bismuth scandate (#161)
functional: DFT (LDA)
unit cell volume (hexagonal axes): 396.4 Å³
number of formula units Z: 6
volume per atom: 13.21 Å³

Ba2Ru (P63mc)
functional: PET-OMat-S (machine-learned potential)
remark: doubtful: it relaxed to a cell whose proportions differ from the given one's by over 8%
unit cell volume (6 atoms): 245.3 Å³